ordered MnI2.5Cl0.5 (Pm) by r2SCAN+U+rVV10 => absolute value of the spin moment μ_S at the Mn site (SOC included) 4.34 Bohr magnetons
BiCoRuO6 (P312) by r2SCAN+U => absolute value of the spin moment μ_S at the Ru site (SOC included) 1.22 Bohr magnetons, net spin moment μ_S from a spin-orbit calculation 2.07 μB per formula unit
Rb3TlMn2Cl9 (P-3m1) by r2SCAN+U+rVV10 => absolute value of the spin moment μ_S at the Tl site (SOC included) 0.20 Bohr magnetons, absolute value of the spin moment μ_S at the Mn site (SOC included) 4.36 Bohr magnetons
Na3CeSn2Se6 (C2/m) by r2SCAN+rVV10 => absolute value of the spin moment μ_S at the Ce site (SOC included) 0.27 Bohr magnetons
Co2TaAl (Fm-3m) by r²SCAN => absolute value of the spin moment μ_S at the Co site (SOC included) 1.18 Bohr magnetons, net spin moment μ_S from a spin-orbit calculation 2.00 μB per formula unit
Rb2PuZrSe4 (P2/m) by r2SCAN+rVV10 => absolute value of the spin moment μ_S at the Pu site (SOC included) 4.76 Bohr magnetons, absolute value of the spin moment μ_S at the Zr site (SOC included) 0.40 Bohr magnetons
YbAg3Cl6 (P-1) by r2SCAN+rVV10 => absolute value of the spin moment μ_S at the Yb site (SOC included) 0.66 Bohr magnetons
Tl2SrPuCl8 (P-1) by r2SCAN+U => absolute value of the spin moment μ_S at the Pu site (SOC included) 3.68 Bohr magnetons, net spin moment μ_S from a spin-orbit calculation 3.85 μB per formula unit
ScTaFe4 (F-43m) by r²SCAN => absolute value of the spin moment μ_S at the Sc site (SOC included) 0.47 Bohr magnetons, absolute value of the spin moment μ_S at the Ta site (SOC included) 0.86 Bohr magnetons, absolute value of the spin moment μ_S at the Fe site (SOC included) 2.43 Bohr magnetons, net spin moment μ_S from a spin-orbit calculation 7.26 μB per formula unit
CePu4O10 (I4/mmm) by r²SCAN => absolute value of the spin moment μ_S at the Pu site (SOC included) 3.42 Bohr magnetons
Cd2UF8 (I-42m) by r2SCAN+U => absolute value of the spin moment μ_S at the U site (SOC included) 1.54 Bohr magnetons, net spin moment μ_S from a spin-orbit calculation 1.87 μB per formula unit
Eu4Os6O19 (I23) by r²SCAN => absolute value of the spin moment μ_S at the Eu site (SOC included) 6.28 Bohr magnetons, absolute value of the spin moment μ_S at the Os site (SOC included) 0.47 Bohr magnetons
Rb2TaBr5Cl (I4mm) by r2SCAN+rVV10 => absolute value of the spin moment μ_S at the Ta site (SOC included) 0.51 Bohr magnetons
NaNpO3 (Cc) by r2SCAN+U => absolute value of the spin moment μ_S at the Np site (SOC included) 1.64 Bohr magnetons, net spin moment μ_S from a spin-orbit calculation 1.89 μB per formula unit
Ti3Au2Al (P4/mmm) by r²SCAN => absolute value of the spin moment μ_S at the Ti site (SOC included) 0.77 Bohr magnetons, net spin moment μ_S from a spin-orbit calculation 0.80 μB per formula unit
Na2LiUO4 (I4/mmm) by r2SCAN+U => absolute value of the spin moment μ_S at the U site (SOC included) 0.78 Bohr magnetons